DFT results

DFT-r2SCAN predicts that Mg4As2O in #139 has a static εr of 28.

DFT-r2SCAN predicts that Gd2VO4(AsO4) in #119 has a Vzz(V) of -4.47 ×10²¹ V/m², an EFG asymmetry (V) of 0.00, an abs(CQ) for V of 5.62 MHz, a maximum vanadium nuclear quadrupole resonance (NQR) frequency of 1.20 MHz, a Vzz(As) of -3.30 ×10²¹ V/m² and an EFG asymmetry (As) of 0.00.

DFT-r2SCAN gives Ce2NiGa12 in #125 an average Bader volume of Ce of 21.8 Å³, an average Bader volume of Ni of 14.5 Å³ and an average Bader volume of Ga of 18.4 Å³.

DFT-r2SCAN gives Zr2O(AsO4)2 in #64 a √⟨u²⟩ per Cartesian component for Zr at 0 K of 0.033 angstrom, a √⟨u²⟩ per Cartesian component for As at 0 K of 0.033 angstrom and a √⟨u²⟩ per Cartesian component for O at 0 K of 0.063 angstrom.

DFT-r2SCAN gives TaMnPd14 in #123 a computed band gap with SOC of 0.00 eV.

r²SCAN+U gives double perovskite La2CoMnO6 in #14 an average volume per atom of 12 Å^3/atom.

DFT-r2SCAN predicts that antiperovskite Mg3NSb (-1.6% biaxial strain in the (001) plane) has a volumetric mass density of 4.333 g/cm^3, an average nearest-neighbor distance of 2.324 angstrom, a shortest Sb–X distance (X in the first shell) of 3.020 angstrom, a maximum first-shell bond length around antimony of 3.061 angstrom and a perpendicular strain ε⊥ along the (001) normal of 1.061 %.

DFT-HSE06 predicts that Cu2SiSe3 in #9 has a computed band gap of 1.4 eV.

DFT-r2SCAN gives ordered In0.375Ga0.625 in #123 a volume-normalized absorption cross section of a small nanosphere in water (400–700 nm) of 2.4 μm²/μm³ and a volume-normalized absorption cross section of a small nanosphere in water (700–1350 nm) of 0.59 μm²/μm³.

r²SCAN+rVV10 predicts that Ca5SnSe6 in #12 has an average Bader volume of Ca of 13.9 Å³, an average Bader volume of Sn of 23.1 Å³ and an average Bader volume of Se of 36.9 Å³.

DFT-r2SCAN gives the point defect V_Zr^0 in Mn5Si3-type Zr5Si3 in #193 (site 4d at 1/3 2/3 0, Zr-rich) a formation energy before geometry optimization of 3.18 eV and a change in total magnetization of 0.0 μ_B.

r²SCAN with HSE06 band edges gives the point defect Ba_Si in 4H-SiC in #186 (site 2a at 0 0 0) a charge-state transition level (2+/+) referenced to the VBM of 0.78 eV, a charge-state transition level (2+/+) under the CBM of 2.36 eV, a charge-state transition level (+/0) referenced to the VBM of 1.21 eV, a donor ionization energy (+/0) of 1.93 eV, an acceptor ionization energy (0/-) of 1.65 eV and a charge-state transition level (0/-) under the CBM of 1.50 eV.